Calculations on In2SnI4 (C2/m) (at 1 GPa) with r2SCANh+SOC yield a calculated smallest direct gap of 1.291 eV. Calculations on intermetallic TiTaWMo (Pmmm, no. 47) with PET-MAD-S 1.6 (machine-learned potential) yield a volume of 16.5 Å³/atom. With r2SCAN+rVV10, we obtain for the yttrium hafnium oxide Y<sub>4</sub>Hf<sub>3</sub>O<sub>12</sub> (P-1, no. 2) (remark: doubtful) a hole mass (harmonic mean over directions) of 1.989 m_e. Calculations on BaSr<sub>2</sub>Mn<sub>2</sub>Si<sub>4</sub>O<sub>14</sub> (C2, no. 5) with r2SCAN+U yield an energy of formation of -3.05 eV/atom.